## TiCaSrO4 [Ama2]
DFT (r2SCAN) results
density: 3.80 g cm⁻³
energy above the lowest-energy combination of other phases: 63 meV atom⁻¹
cohesive energy per atom: 6.17 eV atom⁻¹